Within r2SCAN meta-GGA, indium manganese germanide (InMnGe) in P4/nmm (remark: another spin order may be lower) is found to have a net magnetic moment of 3.66 μB per formula unit.
strontium iron ruthenium oxide (Sr2FeRuO6) in P4/mmm was studied in r2SCAN meta-GGA, where its magnetic moment equals 0.00 μB per formula unit.
CrPd2Ag in P4/mmm was studied in DFT-LDA (remark: other calculations of this phase find no net moment), where its total magnetic moment equals 3.38 μB/formula unit.
Within r²SCAN+U, gold vanadium oxide (AuV3O6) in P21/c (remark: the magnetic order is undecided) is found to have a total magnetic moment of 3.2 μB/formula unit.
magnesium indium selenide (Mg2In2Se5) in P-3m1 was studied in HSE06+D3, where its net moment per formula unit equals 0.00 μB.
La4COBr2 in P-3m1 was studied in r2SCAN meta-GGA (remark: the magnetic order is undecided), where its total magnetic moment equals 0.6 μB per formula unit.
the Sc-Mn-Ga compound ScMnGa3 in P4/mmm was studied in DFT (PBE) (remark: another spin order may be lower), where its total magnetic moment equals 0.78 μB per formula unit.
rubidium mercury tin telluride (Rb2HgSnTe4) in I-42m was studied in r²SCAN+rVV10, where its total spin moment per formula unit equals 0.00 μB.
Within r²SCAN+rVV10, potassium radium vanadium fluoride (K2Ra2V3F12) in R-3m (remark: the magnetic order is undecided) is found to have a magnetic moment of 3.00 μB/formula unit.
the Mn-Au-Sn compound Mn4AuSn5 in P4/mmm was studied in BEEF-vdW (remark: another spin order may be lower), where its total spin moment per formula unit equals 10.90 μB.
Within r2SCAN meta-GGA, Mn3GeTe2 in R-3m is found to have a magnetic moment per formula unit of 3.16 μB.
Within r²SCAN+rVV10, PbSbO2I in Cmcm is found to have a magnetic moment of 0.00 μB per formula unit.